## Ir3Ti4W (space group I4/mmm)
PET-OMat-S (machine-learned potential) results
cell volume (16 atoms): 243.4 Å³

## AuGdPt (space group Pnma)
r2SCAN results
cell volume: 252.5 Å³
number of formula units Z: 4
volume per atom: 21.04 Å³

## BrCl4CrTl3 (space group C2)
r2SCAN+U+rVV10 results
cell volume: 1003 Å³
number of formula units Z: 4

## Fe7Nb6 μ phase
r2SCAN results
cell volume (hexagonal axes, Z = 3): 565.0 Å³

## GaInTe2 (space group P-6m2)
PET-OMAD-S+D3(BJ) (machine-learned potential) results
cell volume: 241.4 Å³
number of formula units Z: 2
volume per atom: 30.17 Å³

## C3SiTa2 (space group P-3m1)
r2SCAN results
cell volume: 139.7 Å³
number of atoms in the cell: 12
volume per atom: 11.64 Å³

## Be2MgSe3 (space group Cc)
PET-OMat-S (machine-learned potential) results
cell volume: 485.0 Å³
number of atoms in the cell: 24
volume per atom: 20.21 Å³

## Ba2Ge4Sr3 (space group P21/c)
r2SCAN results
cell volume: 595.6 Å³
number of formula units Z: 2
volume per atom: 33.09 Å³

## BaCl2I2Sr (space group R3m)
PBEsol results
cell volume (hexagonal axes): 663.4 Å³
number of formula units Z: 3
volume per atom: 36.86 Å³

## Ga3P2Sb (space group P3m1)
PET-MAD-S 1.6 (machine-learned potential) results
cell volume (12 atoms): 275.2 Å³
volume per atom: 22.94 Å³

## BeCuGaSe3 (space group Cm)
mBEEF results
cell volume (12 atoms): 243.0 Å³

## Hg3SbS4Cl (space group P63mc)
r2SCAN+rVV10 results
cell volume: 451.3 Å³
number of atoms in the cell: 18

## LiTaO2F2 (space group I-4m2)
r2SCAN+rVV10 results
cell volume: 142.3 Å³
number of formula units Z: 2

## selenium(IV) oxide (space group Cmce)
r2SCAN results
cell volume: 1240 Å³
number of atoms in the cell: 72

## Au2O9Pd6 (space group C2/c)
r2SCAN results
cell volume (68 atoms): 896.2 Å³

## Si3Y2 (space group Imm2)
r2SCAN results
cell volume (10 atoms): 214.9 Å³